Computed values

rhombohedral Na2Mg(CO3)2 (space group R-3m, rhombohedral)
functional: r2SCAN meta-GGA
density: 2.72 g/cm³
energy above competing phases: 18 meV/atom
cohesive energy: 5.30 eV/atom
measured: Na2Mg(CO3)2 (eitelite, R-3): density = 2.737 g/cm³

rhombohedral Li5Mg3MoO8F (space group R3, rhombohedral)
functional: r2SCAN meta-GGA
density: 3.58 g/cm³
cohesive energy: 4.92 eV/atom

orthorhombic Pb3GeO8 (space group Immm, orthorhombic)
functional: GGA-PBEsol
density: 8.786 g/cm³
mean distance to the nearest neighbour: 2.010 Å
lattice constant a: 6.554 Å
lattice constant b: 6.885 Å
lattice constant c: 6.887 Å
mean distance from Pb to its 6 nearest neighbours: 2.169 Å

cubic Zr-Pt compound Zr3Pt (space group Pm-3n, cubic)
functional: r2SCAN+rVV10
density: 9.76 g/cm³
energy above competing phases: 24 meV/atom
cohesive energy: 6.61 eV/atom
states at Fermi level: 1.19 per eV per atom